{"formula": "ZrNbGa₂Sb₂", "sg": "P4mm, No. 99", "xc": "PBEsol+DMFT", "electronic specific-heat coefficient γ [mJ/(mol K²)]": 8.610}
{"formula": "zeta-FeZn₁₃", "case": "(001) plane strained biaxially by -1.2%", "xc": "PBEsol+DMFT", "electronic specific-heat coefficient γ [mJ/(mol K²)]": 12.71}
{"formula": "AgZn₂GaAl", "sg": "P2₁/m, No. 11", "xc": "r2SCAN", "E_above_hull [meV/atom]": 79, "E_coh [eV per atom]": 2.40, "total DOS at the Fermi energy [per eV per atom]": 0.25, "bare linear specific-heat coefficient γb [mJ/(mol K²)]": 2.90, "theoretical density [g/cm^3]": 6.57}
{"formula": "Ba2InTaO6", "sg": "Fm-3m", "xc": "r2SCAN, harmonic, at constant volume", "harmonic vibrational heat capacity at 298 K calculated with r2SCAN [J/(mol K)]": 206}
{"formula": "CaNi4SbP2", "sg": "P4/mmm", "xc": "r2SCAN", "E_above_hull [meV/atom]": 121, "E_coh [eV per atom]": 4.34, "total DOS at the Fermi energy [per eV per atom]": 0.65, "bare linear specific-heat coefficient γb [mJ/(mol K²)]": 12.32, "theoretical density [g/cm^3]": 6.41, "ΔEf with SOC [eV per atom]": -0.589}
{"formula": "PtTe₂", "sg": "Pnma, No. 62", "xc": "r2SCAN+rVV10", "E_above_hull [meV/atom]": 66, "E_coh [eV per atom]": 4.07, "total DOS at the Fermi energy [per eV per atom]": 0.37, "bare linear specific-heat coefficient γb [mJ/(mol K²)]": 2.61, "theoretical density [g/cm^3]": 9.92, "ΔEf with SOC [eV per atom]": -0.333, "experimental value": "PtTe2 (P-3m1): formation enthalpy = -14 kcal/mol, or -0.202 eV/atom (298 K); PtTe2 (moncheite, P-3m1): density = 10.16 g/cm³"}
{"formula": "RuIr₂", "sg": "I4/mmm, No. 139", "xc": "r2SCAN", "E_above_hull [meV/atom]": 9, "E_coh [eV per atom]": 6.88, "total DOS at the Fermi energy [per eV per atom]": 0.81, "bare linear specific-heat coefficient γb [mJ/(mol K²)]": 5.76, "theoretical density [g/cm^3]": 19.24, "ΔEf with SOC [eV per atom]": -0.044}
{"formula": "MoIr₃", "sg": "P6₃/mmc, No. 194", "xc": "PBEsol+DMFT", "electronic specific-heat coefficient γ [mJ/(mol K²)]": 7.028}